r2SCAN+U predicts that YNi2SbO6 (space group R3) has a 15 component of the elastic stiffness tensor in Voigt notation of 11.1 GPa. r2SCAN+rVV10 gives MgZnSe2 (space group Cm, no. 8) a 44 component of the elastic stiffness tensor in Voigt notation of 26.4 GPa, a 55 component of the elastic stiffness tensor in Voigt notation of 23.5 GPa, a 66 component of the elastic stiffness tensor in Voigt notation of 15.9 GPa, a 15 component of the elastic stiffness tensor in Voigt notation of 3.0 GPa, a 25 component of the elastic stiffness tensor in Voigt notation of 7.4 GPa and a 35 component of the elastic stiffness tensor in Voigt notation of -9.7 GPa. HSE06 hybrid DFT gives V_Si-As_Si in alpha-quartz silica (remark: As_Si–v_Si(-3) may not be converged) a metastable trap level Et − Ev (2−/3−) of 5.09 eV, a metastable trap depth Ec − Et (2−/3−) of 2.69 eV, a metastable trap level Et − Ev (3−/4−) of 7.31 eV and a metastable trap depth Ec − Et (3−/4−) of 0.47 eV. DFT (PBEsol) gives the (110) surface plane of Fe7Co (space group Fmmm, no. 69) (4.0 Å film) a γ_surf of 2.95 J/m2. r2SCAN meta-GGA predicts that Ta2MoFe (space group Fm-3m, no. 225) has a maximum magnetic moment on an individual atom of 1.33 μ_B, a net magnetization of 0.00 T, a magnitude of the spin polarization at the Fermi level of 0.00 % and a lowest energy among non-FM spin configurations, referenced to FM of -67 meV per magnetic atom. r2SCAN+rVV10 predicts that Y2In3NpTe6 (space group C2/m, no. 12) has an electron effective mass along [100] of 0.40 mₑ, a me* along b of 0.48 mₑ and an electron effective mass perpendicular to the ab plane of 3.5 mₑ. HSE06 + SOC gives electrons in MgCdSn2P4 (space group I-4) a Seebeck coefficient α for a doping density of 1e+18/cm³ at 900 K of -402 μV K⁻¹, a Seebeck coefficient α for a doping density of 1e+19/cm³ at 900 K of -220 μV K⁻¹ and a Seebeck coefficient α for a doping density of 1e+20/cm³ at 900 K of -138 μV K⁻¹. r2SCAN with the coupling to phonons gives Nb3MoS8 (space group Pm, no. 6) a r2SCAN Sommerfeld coefficient of 35.87 mJ/(mol K²). r2SCAN meta-GGA gives Y3Ru3Ga8 (space group Immm) a perceptual lightness L* of 75, an a* (CIELAB colour) of 4, a color parameter b* of 1 and a CIELAB chroma of 4. r2SCAN+rVV10 with HSE06 band edges predicts that SrAgP(10-14) contacted by InTe(100), coincidence cell 2 (remark: this method failed a lab check: a barrier's change between two metals on one substrate) has a barrier height ΦBn of 1.04 eV and a barrier height ΦBp of -0.100 eV. r2SCAN meta-GGA gives NiPdTe (space group Pnma, no. 62) a theoretical density of 9.75 g/cm3, an energy of cohesion of 3.91 eV per atom and a N(EF) of 0.48 per eV per atom. HSE06 + SOC gives electrons in NH6AsO4 (space group I-42d) a maximum power factor per unit relaxation time (PF/τ) at room temperature of 3.0 ×10¹⁰ W/(m K² s), a maximum power factor per unit relaxation time (PF/τ) at 600 K of 8.4 ×10¹⁰ W/(m K² s) and a maximum power factor per unit relaxation time (PF/τ) at 900 K of 15 ×10¹⁰ W/(m K² s). DFT (PBEsol) predicts that V (space group Im-3m) has an electron-phonon coupling constant λ of 1.577 and an electron mean free path at room temperature of 1.597 nm. When it is measured, the electron–phonon coupling constant is 0.6 (empirical, from tunnelling or Tc measurements). r2SCAN meta-GGA gives Gd5Y3O12 (space group I2_12_12_1, no. 24) (at 600 K) a 100 × F_cubic/F_harmonic at classical thermal displacements of 20, a 100 × τ_4ph⁻¹/τ_total⁻¹ for heat-carrying modes of 4 and a wave-like tunneling share of κL in percent of 16. r2SCAN+rVV10 gives Ti(0001) deposited on orthorhombic perovskite-type YAlO3(001) (remark: this method failed its lab check) an interface separation energy of 2.66 J/m2, a work of adhesion (capped at twice the metal surface energy) of 2.66 J/m2 and a wetting angle of 84 deg. r2SCAN meta-GGA gives CoPt5 (space group C2/m, no. 12) a bulk modulus K of 250 GPa.